First-principles data

VTi4Ge3 (space group I4/mcm) by DFT-PBEsol => unit cell volume 481.9 Å³, number of atoms in the cell 32
ZrLaO2 (space group P3) by DFT-r2SCAN => unit cell volume 1277 Å³, number of atoms in the cell 76
Hf4CN3 (space group Cmmm) by DFT-PBEsol => unit cell volume (16 atoms) 186.7 Å³, volume per atom 11.67 Å³
Zr2PSeS (space group P2/m) by HSE06+D3(BJ) => unit cell volume 203.0 Å³, number of atoms in the cell 10, volume per atom 20.30 Å³
LiBa4B3N6 (space group Im-3m) by DFT-HSE06 => unit cell volume (28 atoms) 482.2 Å³
PdK3O2 (space group Pnnm) by DFT-r2SCAN => unit cell volume (12 atoms) 266.2 Å³, volume per atom 22.18 Å³
Ni5CoGe3 (space group P6_3/mcm) by DFT-r2SCAN => unit cell volume 207.7 Å³, number of atoms in the cell 18
RhNaSe2 (space group R-3m) by DFT-r2SCAN => unit cell volume (hexagonal axes, 12 atoms) 244.2 Å³
Tl2S3 (space group Cmc2_1) by DFT-r2SCAN => unit cell volume 542.8 Å³, number of atoms in the cell 20
EuVO4 (space group I41/amd) by DFT-r2SCAN => unit cell volume (Z = 4) 337.4 Å³
Cu2RhTi2Ge2Si2 (space group Cmce) by DFT-r2SCAN => unit cell volume 512.3 Å³, number of atoms in the cell 36, volume per atom 14.23 Å³
NiSr2Si2 (space group P2_1/m) by DFT-r2SCAN => unit cell volume (Z = 2) 256.3 Å³
IrRuNi4Al6 (space group I4mm) by HSEsol => unit cell volume (24 atoms) 289.7 Å³
Ga4Au5Ca2 (space group Fmmm) by DFT-r2SCAN => unit cell volume 909.9 Å³, number of atoms in the cell 44
Sn3SiGe4 (space group Amm2) by MACE-MPA-0 (machine-learned potential) => unit cell volume (16 atoms) 436.0 Å³, volume per atom 27.25 Å³
NiCoIr2Si4 (space group Pm) by DFT-PBE => unit cell volume 107.2 Å³, number of formula units Z 1, volume per atom 13.40 Å³
Sn4Cu2Sr3 (space group C2/m) by DFT-PBEsol => unit cell volume 501.9 Å³, number of formula units Z 2
half-Heusler CuMnSb by DFT-r2SCAN => unit cell volume (12 atoms) 225.5 Å³
Ni2CaSb2 (space group C2/m) by DFT-r2SCAN => unit cell volume (Z = 2) 201.8 Å³
SrLi4Se2Br2 (space group P4/mmm) by PBE+D3(BJ) => unit cell volume 221.8 Å³, number of formula units Z 1
Hg2CdTe3 (space group F222) by DFT-PBEsol => unit cell volume (Z = 4) 640.8 Å³
Nb2Mo2C3 (space group C2/m) by DFT-PBEsol => unit cell volume 165.8 Å³, number of formula units Z 2
In6NP5 (space group P3m1) by DFT-HSE06 => unit cell volume (12 atoms) 286.3 Å³
Zn2CdMg2S5 (space group Cmc2_1) by DFT-r2SCAN => unit cell volume 875.6 Å³, number of formula units Z 4, volume per atom 21.89 Å³
Sr4Cs (space group R-3m) by PET-OMAD-S (machine-learned potential) => unit cell volume (hexagonal axes) 862.4 Å³, number of formula units Z 3
NbW3CN3 (space group Cm) by DFT-PBEsol => unit cell volume 164.3 Å³, number of atoms in the cell 16
RuCrVTa (space group P4mm) by HSEsol => unit cell volume 54.07 Å³, number of formula units Z 1
InLa2O2 (space group I4/mmm) by DFT-PBEsol => unit cell volume 229.0 Å³, number of atoms in the cell 10, volume per atom 22.90 Å³
C14H16O2Pd (space group C222_1) by r²SCAN+rVV10 => unit cell volume (Z = 4) 1138 Å³, volume per atom 8.620 Å³
Ga3Pd2RhSc3 (space group P-62m) by DFT-PBEsol => unit cell volume (Z = 1) 148.8 Å³
HgCu2GeSTe3 (space group Cm) by MACE-MPA-0 (machine-learned potential) => unit cell volume (Z = 2) 438.9 Å³
PbSr2O4 (space group P2_1/m) by MS-B86bl => unit cell volume (14 atoms) 275.7 Å³, volume per atom 19.69 Å³